Computed values

Compound  Symmetry  Method  Mean distance from Br to its 2 nearest neighbours [Å]
K2Hf2Br5Cl  Amm2  DFT (r2SCAN)  2.772